DFT results

When tetragonal AgCuVO4 [I-4] is calculated with r2SCAN+U, the V–O nearest-neighbor distance is 1.72 angstrom, the Cu–O nearest-neighbor distance is 1.93 angstrom and the Ag–O nearest-neighbor distance is 2.35 angstrom.
We ran r2SCAN on tetragonal CaPt2In7 [I4/mmm] and found that its Pt–In nearest-neighbor distance is 2.76 angstrom and its Ca–In nearest-neighbor distance is 3.21 angstrom.